Computed values

- rhombohedral AgCrS2 [R-3m, No. 166]: PBE total magnetic moment 0.00 μB/formula unit
- monoclinic Sn2P2Se6 [P2_1/c, No. 14]: r²SCAN+rVV10 net moment 0.00 μB/formula unit
- LaGe [Cmcm]: r2SCAN magnetic moment 0.00 μB per formula unit
- KNiCl3 [C2/m]: PBEsol (remark: another spin order may be lower) total spin moment 2.0 μB/formula unit
- monoclinic AgAl15Bi8As8 [C2, No. 5]: r²SCAN+rVV10 magnetic moment 0.00 μB per formula unit
- cubic RuBe3 [Fm-3m, No. 225]: r2SCAN magnetic moment per formula unit 0.00 μB
- orthorhombic SrICl [Pnma, No. 62]: r²SCAN+rVV10 total spin moment 0.00 μB/formula unit
- orthorhombic Al4Si3 [Pmma, No. 51]: r2SCAN magnetic moment 0.00 μB/formula unit
- GaNi6Si [P4/mmm]: MS0 net magnetic moment 1.62 μB per formula unit
- HfZnGe2 [P4/nmm]: r2SCAN total magnetic moment per formula unit 0.00 μ_B
- tetragonal Sr2CaZnN [P4/mmm, No. 123]: r²SCAN+rVV10 magnetic moment 0.00 μB/formula unit
- monoclinic LiAc2TaO6 [C2/m, No. 12]: r2SCAN total spin moment 0.00 μB per formula unit